Sn4In2Ba (Cmmm) was studied in r²SCAN, where its distance to the convex hull equals 104 meV atom⁻¹, its E_coh per atom equals 3.07 eV atom⁻¹, its electronic DOS g(E_F) equals 0.40 per eV per atom, its unrenormalized Sommerfeld coefficient γ_0 equals 6.65 mJ/(mol K²), its crystallographic density D_x equals 6.48 g/cc and its ΔE_f with SOC equals -0.229 eV atom⁻¹.
Sc2NbCo9 (R-3m) was studied in r²SCAN, where its distance to the convex hull equals 72 meV atom⁻¹, its E_coh per atom equals 4.84 eV atom⁻¹, its electronic DOS g(E_F) equals 1.07 per eV per atom, its unrenormalized Sommerfeld coefficient γ_0 equals 30.4 mJ/(mol K²) and its crystallographic density D_x equals 7.63 g/cc.
BOS (Pm) was studied in r2SCAN+rVV10, where its distance to the convex hull equals 130 meV atom⁻¹, its E_coh per atom equals 5.53 eV atom⁻¹, its electronic DOS g(E_F) equals 0.12 per eV per atom, its unrenormalized Sommerfeld coefficient γ_0 equals 0.84 mJ/(mol K²) and its crystallographic density D_x equals 2.34 g/cc.
Ga5Zn2Ti5 (C2/m) was studied in r²SCAN, where its distance to the convex hull equals 67 meV atom⁻¹, its E_coh per atom equals 3.79 eV atom⁻¹, its electronic DOS g(E_F) equals 0.46 per eV per atom, its unrenormalized Sommerfeld coefficient γ_0 equals 13.0 mJ/(mol K²) and its crystallographic density D_x equals 6.40 g/cc.
Within r²SCAN, AgPd6Mo2 (P-6m2) is found to have a distance to the convex hull of 71 meV atom⁻¹, an E_coh per atom of 4.31 eV atom⁻¹, an electronic DOS g(E_F) of 0.76 per eV per atom, an unrenormalized Sommerfeld coefficient γ_0 of 16.20 mJ/(mol K²) and a crystallographic density D_x of 11.23 g/cc.
Within r²SCAN, GaHf6Sb2 (P-62m) is found to have a distance to the convex hull of 0.0 meV atom⁻¹, an E_coh per atom of 5.69 eV atom⁻¹, an electronic DOS g(E_F) of 0.28 per eV per atom, an unrenormalized Sommerfeld coefficient γ_0 of 5.85 mJ/(mol K²), a crystallographic density D_x of 12.11 g/cc and a ΔE_f with SOC of -0.572 eV atom⁻¹.
Within r²SCAN, Zr3Pd4Sb4 (Pm) is found to have a distance to the convex hull of 75 meV atom⁻¹, an E_coh per atom of 4.73 eV atom⁻¹, an electronic DOS g(E_F) of 0.19 per eV per atom, an unrenormalized Sommerfeld coefficient γ_0 of 5.1 mJ/(mol K²), a crystallographic density D_x of 8.52 g/cc and a ΔE_f with SOC of -0.753 eV atom⁻¹.
PtIrRuV (Pmmm) was studied in r²SCAN, where its distance to the convex hull equals 13 meV atom⁻¹, its E_coh per atom equals 6.38 eV atom⁻¹, its electronic DOS g(E_F) equals 0.43 per eV per atom, its unrenormalized Sommerfeld coefficient γ_0 equals 4.08 mJ/(mol K²), its crystallographic density D_x equals 16.14 g/cc and its ΔE_f with SOC equals -0.439 eV atom⁻¹.
Within r²SCAN, PdMgSi2 (P21/m) is found to have a distance to the convex hull of 111 meV atom⁻¹, an E_coh per atom of 4.10 eV atom⁻¹, an electronic DOS g(E_F) of 0.23 per eV per atom, an unrenormalized Sommerfeld coefficient γ_0 of 2.12 mJ/(mol K²) and a crystallographic density D_x of 4.72 g/cc.
ScFeOs (Imma) was studied in r²SCAN, where its distance to the convex hull equals 0.0 meV atom⁻¹, its E_coh per atom equals 5.97 eV atom⁻¹, its electronic DOS g(E_F) equals 0.46 per eV per atom, its unrenormalized Sommerfeld coefficient γ_0 equals 3.24 mJ/(mol K²), its crystallographic density D_x equals 10.27 g/cc and its ΔE_f with SOC equals -0.375 eV atom⁻¹.
IrY3Ca (P21/m) was studied in r²SCAN, where its distance to the convex hull equals 48 meV atom⁻¹, its E_coh per atom equals 4.75 eV atom⁻¹, its electronic DOS g(E_F) equals 0.84 per eV per atom, its unrenormalized Sommerfeld coefficient γ_0 equals 9.85 mJ/(mol K²), its crystallographic density D_x equals 5.43 g/cc and its ΔE_f with SOC equals -0.424 eV atom⁻¹.
Sn5Ir3Sr2 (Ibam) was studied in r²SCAN, where its distance to the convex hull equals 29 meV atom⁻¹, its E_coh per atom equals 4.65 eV atom⁻¹, its electronic DOS g(E_F) equals 0.43 per eV per atom, its unrenormalized Sommerfeld coefficient γ_0 equals 10.2 mJ/(mol K²), its crystallographic density D_x equals 9.67 g/cc and its ΔE_f with SOC equals -0.511 eV atom⁻¹.